Computed values

LaFe3O4 [Pm-3n, cubic], in the LaAg3O4 lattice by HSEsol -> density of states within about 0.4 eV of the Fermi level 0.330 states/eV per atom, spin polarisation near the Fermi level -76.19 %, largest spin moment on one atom 3.563 μB
LaRh on amorphous HfO2 by r²SCAN (remark: a learned potential made the glass; this method failed a lab check: effective work function on HfO₂) -> effective work function 3.43 eV
In27As24S4 [R3, rhombohedral] by r2SCAN+rVV10 -> shear modulus 23 GPa, Young's modulus 60 GPa
TbInGe2O7 [C2] by r²SCAN (remark: 4f levels left out) -> computed band gap 3.60 eV
CsN2H5S2O6 [P212121, orthorhombic] by r2SCAN+rVV10 -> hole mass (along b) 4.2 m_e, hole mass (along a) 12 m_e
Na4NiTeO6 [P-1, triclinic] by r2SCAN+U -> rms displacement along one axis at 298 K (Na) 0.115 Å, rms displacement along one axis at 298 K (Ni) 0.069 Å, rms displacement along one axis at 298 K (Te) 0.058 Å, rms displacement along one axis at 298 K (O) 0.077 Å
Ag2InBSe4 [I-4, tetragonal], n-type carriers by r2SCAN + spin-orbit coupling -> Seebeck coefficient at 900 K (doping 1e+18 per cm³) -367 μV/K, Seebeck coefficient at 900 K (doping 1e+19 per cm³) -189 μV/K, Seebeck coefficient at 900 K (doping 1e+20 per cm³) -68 μV/K
LaYO2Se [P21/m, monoclinic], for T = 600 K by r²SCAN -> lattice thermal conductivity (a) 1.8 W/(m K), lattice thermal conductivity (b) 4.2 W/(m K), lattice thermal conductivity (c) 2.6 W/(m K)
hexagonal NbAu2(10-10) on a SnSe(100) [Pnma] substrate by r2SCAN+rVV10 with HSE06 band edges (remark: this method failed a lab check: a barrier's change between two metals on one substrate) -> electron barrier -0.169 eV, hole barrier 1.15 eV
Ba-I, without spin polarization by r2SCAN+rVV10 -> formation energy 0.00 eV/atom
Ac2GeCl2 [P-3m1] by HSE06 -> computed least direct gap 1.12 eV, computed band gap with spin-orbit coupling 1.00 eV, computed least direct gap with spin-orbit coupling 1.04 eV
In3SbS3 [Cm, monoclinic] by PET-OMAD-S (machine-learned potential) -> volume 30.7 Å³/atom